MgMn2Au2Sn (Imm2) | DFT (r2SCAN) (remark: not the ground state) | total magnetic moment per atom 1.42 μB per atom
MnFeCo3Ni3 (P4mm), +3.6% equibiaxial strain in (001), other strain components zero | DFT (PBEsol) | total magnetic moment per atom 1.49 μB per atom
Sr19CuIn12 (Pm) | DFT (r2SCAN) (remark: the magnetic order is undecided) | total magnetic moment per atom 0.00 μB per atom
Ce2S2Te (P-3m1), cell parameters taken from Lu2S2Te | mTASK | total magnetic moment per atom 0.40 μB per atom
AuRuF7 (P2_12_12_1) | r2SCAN+rVV10 | total magnetic moment per atom 0.00 μB per atom
CsSmS2 (R-3m) | HSE12s | total magnetic moment per atom 1.25 μB per atom
Mo7Si (Pm-3) | DFT (r2SCAN) | total magnetic moment per atom 0.00 μB per atom
Na2FePdO4 (P2/m) | r2SCAN+U | total magnetic moment per atom 0.00 μB per atom
NbCoAl (Amm2) | DFT (r2SCAN) | total magnetic moment per atom 0.00 μB per atom
CsRbReO4 (I-4) | r2SCAN+rVV10 | total magnetic moment per atom 0.00 μB per atom
EuAu2Ge2 (I4/mmm) | DFT (r2SCAN) | total magnetic moment per atom 0.00 μB per atom
Sr6Mg2In (Fmmm) | DFT (r2SCAN) | total magnetic moment per atom 0.03 μB per atom
Na2HgF6 (Pnnm) | DFT (r2SCAN) | total magnetic moment per atom 0.22 μB per atom
Fe2Pd3 (Cmcm) | DFT (r2SCAN) | total magnetic moment per atom 1.51 μB per atom
KCo2Te2 (Cmmm) | DFT (r2SCAN) | total magnetic moment per atom 0.00 μB per atom
WNi4 (R-3m) | DFT (r2SCAN) | total magnetic moment per atom 0.50 μB per atom